Simulation summary

We ran PBEsol+DMFT on trigonal Mg₆PtRh₂ in P-3m1 (biaxially strained by +1% in the (0001) plane) and found that its largest lasting moment of a d shell in the paramagnet is 0.026 μB, its largest instantaneous moment of a d shell is 0.944 μB and its mass enhancement of the quasiparticles is 1.037.
When electrons in IrP3O9 in P-1 is calculated with r²SCAN + SOC, the highest power factor over relaxation time (300 K) is 6.3 ×10¹⁰ W/(m K² s).
When monoclinic HfTe₃ in P2₁/m is calculated with r2SCAN, the electron phonon coupling lambda is 0.77, the three lowest branches share of lambda is 19 %, the superconducting temperature is 3.4 K, the superconducting temperature anisotropic is 6.3 K, the superconducting temperature by McMillan's formula is 3.7 K and the superconducting temperature by Allen and Dynes formula is 3.9 K.
We ran r²SCAN+rVV10 on monoclinic Br₆CePt in C2/m and found that its electron mass (along c) is 8.0 m_e.
We ran r2SCAN on the (0 1 0) surface plane of orthorhombic AlSc₂Te in Cmcm and found that its work function is 3.84 eV.
When Rb2KAuO2 in Pnnm is calculated with r²SCAN+rVV10, the electrons per atom (filled shells, O 2p) is 5.2 and the band centre from the valence band top (filled shells, O 2p) is -1.72 eV.
We ran r2SCAN on the (2 1 0) surface plane of cubic MgNbRhZn in F-43m (remark: may be polar) and found that its surface energy is 1.83 J/m2.
We ran r2SCAN on rhombohedral Cu₃Pt₅ in R-3m and found that its states at the Fermi level is 0.51 per eV per atom.
When WTaRh6 in P-6m2 is calculated with WC, the density of states within about 0.2 eV of the Fermi level is 0.643 states/eV per atom.
When rhombohedral C₂Cs₂O₆Zn in R-3m is calculated with r²SCAN+rVV10, the nearest neighbours (C–O) is 1.29 Å, the nearest neighbours (Zn–O) is 2.12 Å and the nearest neighbours (Cs–O) is 2.92 Å.
We ran r²SCAN+rVV10 on tetragonal Bi₅La₈Sb in I-4 and found that its states at Fermi level with spin-orbit coupling is 0.80 per eV per atom.
We ran HSE06 on tetragonal FIn in P4/nmm and found that its calculated band gap with spin-orbit coupling is 0.00 eV.